DFT results

Compound, Space group, Theory, Remark, Result
ZnInGaO4, P21/m, hybrid DFT (HSE06), -, unit cell volume (14 atoms) 164.4 Å³
monoclinic indium(III) antimonide (InSb), C2/m, PET-MAD-S 1.6 (machine-learned potential), doubtful: it relaxed to a cell whose proportions differ from the given one's by over 8%, cell volume (4 atoms) 108.7 Å³; volume per atom 27.18 Å³
orthorhombic As3 B1 Ga2, Imm2, DFT (LDA), -, cell volume V (Z = 2) 226.3 Å³
triclinic Co3 Cs2 F12 Pb1, P-1, r²SCAN+U, -, volume of the unit cell 293.4 Å³; number of formula units Z 1
monoclinic Ni1 Pd1 Si4 Ti2, Pm, BEEF-vdW, -, volume of the unit cell (Z = 1) 111.1 Å³
trigonal O6 Ru2 Zn1, P321, DFT (r2SCAN), -, unit cell volume 275.4 Å³; number of atoms in the cell 27
orthorhombic ZnSiN2, Pna21, r²SCAN+rVV10, -, conventional cell volume 163.5 Å³; number of formula units Z 4
AgTe, Pnma, DFT (LDA), it relaxed far from the starting structure, unit cell volume 783.0 Å³; number of atoms in the cell 32